First-principles data

crystal	symmetry	functional	result
Sr3Cu4Sn4	I-43m	DFT (r2SCAN)	imaginary dielectric function ε2 (interband only) at 3 eV 9.5; imaginary dielectric function ε2 (interband only) at 5 eV 5.3
Y2PdSi3	P6/mmm	DFT (r2SCAN)	imaginary dielectric function ε2 (interband only) at 3 eV 12; imaginary dielectric function ε2 (interband only) at 5 eV 7.9
PuNi4Cd	F-43m	DFT (r2SCAN)	imaginary dielectric function ε2 (interband only) at 0.5 eV 78; imaginary dielectric function ε2 (interband only) at 0.75 eV 61; imaginary dielectric function ε2 (interband only) at 1 eV 53; imaginary dielectric function ε2 (interband only) at 1.25 eV 38; imaginary dielectric function ε2 (interband only) at 1.5 eV 29; imaginary dielectric function ε2 (interband only) at 2 eV 22
Hf2CuAl3	R-3m	DFT (r2SCAN)	imaginary dielectric function ε2 (interband only) at 3 eV 15; imaginary dielectric function ε2 (interband only) at 5 eV 9.6
CsKBiO3	C2/c	DFT (r2SCAN)	imaginary dielectric function ε2 (interband only) at 3 eV 1.2; imaginary dielectric function ε2 (interband only) at 5 eV 2.7
Ni2PtSb6	P-31m	DFT (r2SCAN)	imaginary dielectric function ε2 (interband only) at 0.5 eV 25; imaginary dielectric function ε2 (interband only) at 0.75 eV 31; imaginary dielectric function ε2 (interband only) at 1 eV 38; imaginary dielectric function ε2 (interband only) at 1.25 eV 35; imaginary dielectric function ε2 (interband only) at 1.5 eV 46; imaginary dielectric function ε2 (interband only) at 2 eV 44
Ba2Ag4Au3In	P-4m2	DFT (r2SCAN)	imaginary dielectric function ε2 (interband only) at 3 eV 5.3; imaginary dielectric function ε2 (interband only) at 5 eV 4.9
Y4Ni3Al16	P4/mmm	DFT (r2SCAN)	imaginary dielectric function ε2 (interband only) at 0.5 eV 43; imaginary dielectric function ε2 (interband only) at 0.75 eV 47; imaginary dielectric function ε2 (interband only) at 1 eV 36; imaginary dielectric function ε2 (interband only) at 1.25 eV 24; imaginary dielectric function ε2 (interband only) at 1.5 eV 27; imaginary dielectric function ε2 (interband only) at 2 eV 25
Zn2In2Ga	P4/mbm	DFT (r2SCAN)	imaginary dielectric function ε2 (interband only) at 3 eV 4.7; imaginary dielectric function ε2 (interband only) at 5 eV 1.1
WFeB4	P-6m2	DFT (r2SCAN)	imaginary dielectric function ε2 (interband only) at 0.5 eV 57; imaginary dielectric function ε2 (interband only) at 0.75 eV 64; imaginary dielectric function ε2 (interband only) at 1 eV 52; imaginary dielectric function ε2 (interband only) at 1.25 eV 32; imaginary dielectric function ε2 (interband only) at 1.5 eV 24; imaginary dielectric function ε2 (interband only) at 2 eV 21
HfZrRuIr	F-43m	DFT (r2SCAN)	imaginary dielectric function ε2 (interband only) at 3 eV 16; imaginary dielectric function ε2 (interband only) at 5 eV 14
Mg2Pt4Zn3	C2/m	DFT (r2SCAN)	imaginary dielectric function ε2 (interband only) at 0.5 eV 77; imaginary dielectric function ε2 (interband only) at 0.75 eV 45; imaginary dielectric function ε2 (interband only) at 1 eV 33; imaginary dielectric function ε2 (interband only) at 1.25 eV 20; imaginary dielectric function ε2 (interband only) at 1.5 eV 16; imaginary dielectric function ε2 (interband only) at 2 eV 16
Sn4BiSbTe2	P2/m	r2SCAN+rVV10	imaginary dielectric function ε2 (interband only) at 3 eV 8.1; imaginary dielectric function ε2 (interband only) at 5 eV 1.9
Sr2Ga3Ge	Fmmm	DFT (r2SCAN)	imaginary dielectric function ε2 (interband only) at 0.5 eV 39; imaginary dielectric function ε2 (interband only) at 0.75 eV 9.1; imaginary dielectric function ε2 (interband only) at 1 eV 8.3; imaginary dielectric function ε2 (interband only) at 1.25 eV 12; imaginary dielectric function ε2 (interband only) at 1.5 eV 11; imaginary dielectric function ε2 (interband only) at 2 eV 20
Sc3P2S	Immm	DFT (r2SCAN)	imaginary dielectric function ε2 (interband only) at 0.5 eV 3.6; imaginary dielectric function ε2 (interband only) at 0.75 eV 1.2; imaginary dielectric function ε2 (interband only) at 1 eV 0.60; imaginary dielectric function ε2 (interband only) at 1.25 eV 1.1; imaginary dielectric function ε2 (interband only) at 1.5 eV 3.6; imaginary dielectric function ε2 (interband only) at 2 eV 6.7
Y4Mg3Al	R-3m	DFT (r2SCAN)	imaginary dielectric function ε2 (interband only) at 0.5 eV 35; imaginary dielectric function ε2 (interband only) at 0.75 eV 19; imaginary dielectric function ε2 (interband only) at 1 eV 19; imaginary dielectric function ε2 (interband only) at 1.25 eV 22; imaginary dielectric function ε2 (interband only) at 1.5 eV 24; imaginary dielectric function ε2 (interband only) at 2 eV 18
La3Rh2Al4	C2/m	DFT (r2SCAN)	imaginary dielectric function ε2 (interband only) at 3 eV 11; imaginary dielectric function ε2 (interband only) at 5 eV 6.7
YCu2Ga5	Immm	DFT (r2SCAN)	imaginary dielectric function ε2 (interband only) at 0.5 eV 60; imaginary dielectric function ε2 (interband only) at 0.75 eV 47; imaginary dielectric function ε2 (interband only) at 1 eV 51; imaginary dielectric function ε2 (interband only) at 1.25 eV 47; imaginary dielectric function ε2 (interband only) at 1.5 eV 43; imaginary dielectric function ε2 (interband only) at 2 eV 40
SrAgF6	R-3m	DFT (r2SCAN)	imaginary dielectric function ε2 (interband only) at 3 eV 6.2; imaginary dielectric function ε2 (interband only) at 5 eV 1.7
MgTiNb	P4/nmm	DFT (r2SCAN)	imaginary dielectric function ε2 (interband only) at 3 eV 18; imaginary dielectric function ε2 (interband only) at 5 eV 9.3
Ba6UO8	Fm-3m	r2SCAN+U	imaginary dielectric function ε2 (interband only) at 0.5 eV 7.5; imaginary dielectric function ε2 (interband only) at 0.75 eV 7.0; imaginary dielectric function ε2 (interband only) at 1 eV 1.4; imaginary dielectric function ε2 (interband only) at 1.25 eV 0.79; imaginary dielectric function ε2 (interband only) at 1.5 eV 1.9; imaginary dielectric function ε2 (interband only) at 2 eV 0.57
ScHfB4	P6/mmm	DFT (r2SCAN)	imaginary dielectric function ε2 (interband only) at 3 eV 15; imaginary dielectric function ε2 (interband only) at 5 eV 7.6
Ca2Au6Sn3	P-62m	DFT (r2SCAN)	imaginary dielectric function ε2 (interband only) at 0.5 eV 59; imaginary dielectric function ε2 (interband only) at 0.75 eV 52; imaginary dielectric function ε2 (interband only) at 1 eV 50; imaginary dielectric function ε2 (interband only) at 1.25 eV 32; imaginary dielectric function ε2 (interband only) at 1.5 eV 30; imaginary dielectric function ε2 (interband only) at 2 eV 17
Mg2Pd6Au	P42/mnm	DFT (r2SCAN)	imaginary dielectric function ε2 (interband only) at 3 eV 11; imaginary dielectric function ε2 (interband only) at 5 eV 5.1
NiGaSn	F-43m	DFT (r2SCAN)	imaginary dielectric function ε2 (interband only) at 0.5 eV 35; imaginary dielectric function ε2 (interband only) at 0.75 eV 14; imaginary dielectric function ε2 (interband only) at 1 eV 9.3; imaginary dielectric function ε2 (interband only) at 1.25 eV 8.4; imaginary dielectric function ε2 (interband only) at 1.5 eV 8.6; imaginary dielectric function ε2 (interband only) at 2 eV 14
YNi2IrB	P4/mmm	DFT (r2SCAN)	imaginary dielectric function ε2 (interband only) at 3 eV 13; imaginary dielectric function ε2 (interband only) at 5 eV 7.7
Sr2MgIr3Sn4	P-4m2	DFT (r2SCAN)	imaginary dielectric function ε2 (interband only) at 0.5 eV 72; imaginary dielectric function ε2 (interband only) at 0.75 eV 52; imaginary dielectric function ε2 (interband only) at 1 eV 35; imaginary dielectric function ε2 (interband only) at 1.25 eV 21; imaginary dielectric function ε2 (interband only) at 1.5 eV 17; imaginary dielectric function ε2 (interband only) at 2 eV 11
Hf6FePt2	Amm2	DFT (r2SCAN)	imaginary dielectric function ε2 (interband only) at 3 eV 15; imaginary dielectric function ε2 (interband only) at 5 eV 10
Sr3Mg11	Immm	DFT (r2SCAN)	imaginary dielectric function ε2 (interband only) at 0.5 eV 104; imaginary dielectric function ε2 (interband only) at 0.75 eV 71; imaginary dielectric function ε2 (interband only) at 1 eV 47; imaginary dielectric function ε2 (interband only) at 1.25 eV 28; imaginary dielectric function ε2 (interband only) at 1.5 eV 19; imaginary dielectric function ε2 (interband only) at 2 eV 11
Tb2Ni2In	P4/mbm	DFT (r2SCAN)	imaginary dielectric function ε2 (interband only) at 0.5 eV 82; imaginary dielectric function ε2 (interband only) at 0.75 eV 59; imaginary dielectric function ε2 (interband only) at 1 eV 34; imaginary dielectric function ε2 (interband only) at 1.25 eV 29; imaginary dielectric function ε2 (interband only) at 1.5 eV 23; imaginary dielectric function ε2 (interband only) at 2 eV 18
Mg6PtAg5	Cmmm	DFT (r2SCAN)	imaginary dielectric function ε2 (interband only) at 0.5 eV 60; imaginary dielectric function ε2 (interband only) at 0.75 eV 29; imaginary dielectric function ε2 (interband only) at 1 eV 18; imaginary dielectric function ε2 (interband only) at 1.25 eV 9.6; imaginary dielectric function ε2 (interband only) at 1.5 eV 9.3; imaginary dielectric function ε2 (interband only) at 2 eV 13
NbCo4Ir	F-43m	DFT (r2SCAN)	imaginary dielectric function ε2 (interband only) at 0.5 eV 110; imaginary dielectric function ε2 (interband only) at 0.75 eV 85; imaginary dielectric function ε2 (interband only) at 1 eV 63; imaginary dielectric function ε2 (interband only) at 1.25 eV 40; imaginary dielectric function ε2 (interband only) at 1.5 eV 37; imaginary dielectric function ε2 (interband only) at 2 eV 25